[r2SCAN] cubic Sn₂PdLi (Fm3̄m): conventional cell volume (Z = 4) = 305.6 Å³
[r2SCAN+rVV10] trigonal CdBiSbO₆ (P312): conventional cell volume (9 atoms) = 119.6 Å³, volume per atom = 13.29 Å³
[PBEsol] AcLaTl2Se4 (P2/m): unit cell volume (Z = 1) = 254.9 Å³
[r2SCAN] triclinic RhPtF₆ (P1̄): conventional cell volume (8 atoms) = 99.44 Å³
[r2SCAN] tetragonal CdAg₂O₄ (I4₁/a): unit-cell volume (Z = 4) = 346.1 Å³
[r2SCAN+rVV10] Pt4Te3I4 (P-1): unit cell volume (Z = 2) = 676.1 Å³, volume per atom = 30.73 Å³
[PBEsol] Cs2RhF5 (P4/mmm): volume of the conventional unit cell = 171.2 Å³, number of formula units Z = 1
[HSEsol] LiMgInTe3 (P1): conventional cell volume (Z = 6) = 1172 Å³, volume per atom = 32.56 Å³
[LDA+U] Sr3TiO5 (I4/mcm): volume of the unit cell = 513.8 Å³, number of formula units Z = 4, volume per atom = 14.27 Å³
[PBE+U] monoclinic Rh₅Y₆Gd₂B₁₂ (C2/m): volume of the conventional unit cell = 731.0 Å³, number of formula units Z = 2
[HISS] LiAgGa2Se4 (I-4): conventional cell volume = 382.4 Å³, number of atoms in the cell = 16
[PBE] orthorhombic TaScB₄ (Pmmm): unit cell volume = 56.65 Å³, number of atoms in the cell = 6
[r2SCAN] orthorhombic TiPbSe₃ (Amm2): unit cell volume (Z = 2) = 273.2 Å³, volume per atom = 27.32 Å³
[r2SCAN] orthorhombic W₂Ta₃C₅ (Immm): cell volume V = 216.1 Å³, number of formula units Z = 2, volume per atom = 10.81 Å³
[r2SCAN] tetragonal AlCu₂Ta (P4/mmm): unit cell volume = 55.04 Å³, number of formula units Z = 1
[PBE+D3(BJ)] trigonal MoTaS₃Se (P3m1): unit cell volume (6 atoms) = 111.6 Å³
[PBE+D3(BJ)] trigonal Mo₄S₃Se₃Te₂ (P3m1): unit cell volume = 236.6 Å³, number of formula units Z = 1
[PBE] rhombohedral AlGaSe₃ (R3̄): cell volume V (hexagonal axes, Z = 6) = 652.0 Å³
[r2SCAN+SOC] tetragonal Pt₂Zr₂Ca (I4/mmm): volume of the conventional unit cell (Z = 2) = 230.1 Å³
[r2SCAN+rVV10] K3Pr2AcSe6 (C2/m): volume of the unit cell (24 atoms) = 767.5 Å³
[r2SCAN] monoclinic ThCaTe₃ (C2/m): unit cell volume (20 atoms) = 780.8 Å³
[GFN1-xTB (tight binding)] CuAu-ordered Ga2PAs (P-4m2): cell volume V = 92.71 Å³, number of formula units Z = 1
[r2SCAN+rVV10] MgO (Pm-3m): unit-cell volume = 17.82 Å³, number of formula units Z = 1
[r2SCAN] Zr6CuAg (Pm-3): cell volume (8 atoms) = 165.8 Å³, volume per atom = 20.72 Å³
[r2SCAN] orthorhombic U₂Ce₂B₃C₅ (Pmm2): unit cell volume (Z = 1) = 147.4 Å³
[HSE06+D3] rhombohedral VF₃ (R3̄c): cell volume V (hexagonal axes, 24 atoms) = 297.4 Å³
[PBE] CuAu-ordered GaInSb₂ (P4̄m2): unit cell volume = 132.8 Å³, number of formula units Z = 1
[r2SCAN] K2Be3S4 (Ibam): volume of the unit cell = 677.9 Å³, number of atoms in the cell = 36, volume per atom = 18.83 Å³
[r2SCAN] kieserite-type MgSeO4·H2O (C2/c): volume of the unit cell = 386.3 Å³, number of atoms in the cell = 36
[r2SCAN] rhombohedral Hf₂CN (R3m): cell volume V (hexagonal axes, Z = 3) = 182.0 Å³, volume per atom = 15.16 Å³
[LDA] Sr4SbAs (Cmcm): conventional cell volume = 776.3 Å³, number of formula units Z = 4, volume per atom = 32.35 Å³
[SevenNet-l3i5 (machine-learned potential)] monoclinic SnRuSr₂O₆ (C2/m): cell volume V = 265.4 Å³, number of atoms in the cell = 20